Calculated properties

compound, symmetry, theory, mean Ca Bader volume [Å3], mean Cu Bader volume [Å3], mean P Bader volume [Å3]
Ca3Cu6P5, #59, r2SCAN meta-GGA, 12.8, 13.0, 21.2